First-principles data

r²SCAN+rVV10 predicts that C7H12INO (space group P-1) has a per-atom electron population of the occupied C(2p) states of 2.8, a mean energy of the filled carbon 2p states measured from the valence band edge of -4.64 eV, a per-atom electron population of the occupied H(1s) states of 0.7, a mean energy of the filled hydrogen 1s states measured from the valence band edge of -4.82 eV, a per-atom electron population of the occupied O(2p) states of 4.7 and a mean energy of the filled oxygen 2p states measured from the valence band edge of -2.54 eV.
AM05 gives Ba4Hf3SnO12 (space group P4/mmm) a CBM effective mass of 0.58 m₀.
r²SCAN+rVV10 gives TlAg4In3S8 (001) (space group P-4m2) (remark: may be polar) a surface energy of 1.06 J/m².
MS0 gives a 2D slab of WMo2Se4Te2 (remark: doubtful) a conduction band minimum below the vacuum level of 4.17 eV.